Simulation summary

| Formula | Symmetry | Method | Average vibrational frequency calculated with the HSE06 hybrid functional [cm-1] | E_ZPE from HSE06 phonons [meV/atom] | Lowest phonon frequency at cell-doubling wavevectors (HSE06, negative if imaginary) [cm-1] | Upper limit of the phonon spectrum calculated with HSE06 [cm-1] | 1D u_rms (V, 0 K, HSE06) [Å] | Average V force constant calculated with the HSE06 hybrid functional [N/m] |
|---|---|---|---|---|---|---|---|---|
| perovskite YVO₃ | Pnma | harmonic phonons in HSE06 (with PBEsol+U's Born charges) | 361 | 67.2 | 79 | 697 | 0.0358 | 340 |